r2SCAN+rVV10 gives I<sub>6</sub>OsPb<sub>2</sub> (P2<sub>1</sub>/c, No. 14) a conventional cell volume (Z = 2) of 614.3 Å³. r2SCAN+rVV10 predicts that AlO(NO3) (Pcca) has a conventional cell volume of 507.4 Å³ and a number of formula units Z of 8.